DFT results

Compound	Space group	Theory	Result
PbBiAsTe	Pmm2	vdW-DF3-opt2	formation energy -0.14 eV/atom
KVWO6	P41	HSE	computed least direct gap 3.96 eV